We ran r2SCAN + SOC on triclinic KC₆O₃NH₂Cl₂ (No. 2) and found that its Seebeck coefficient S of the undoped material at 900 K is 772 μV/K. When monoclinic CaCu(SeO₃)₂ (No. 15) is calculated with r2SCAN+U, the Cu quadrupolar coupling constant C_Q (absolute value) is 45.9 MHz, the highest Cu NQR frequency is 23.0 MHz, the principal EFG component V_zz at the Se site is -34.9 ×10²¹ V/m² and the EFG asymmetry parameter η at the Se site is 0.16.